Bi$_2$Te (P$\bar{3}$m1) / optB86b-vdW / cell volume 314.6 Å³ / number of atoms in the cell 9
ScAuPd4 (F-43m) / DFT (PBEsol) / volume of the unit cell (24 atoms) 389.2 Å³ / volume per atom 16.21 Å³
Ta2Nb3Pd (Cmmm) / r²SCAN+rVV10 / cell volume V 207.4 Å³ / number of atoms in the cell 12
TaV$_2$SiC$_4$ (P3m1) / r2SCAN meta-GGA / volume of the unit cell 94.03 Å³ / number of atoms in the cell 8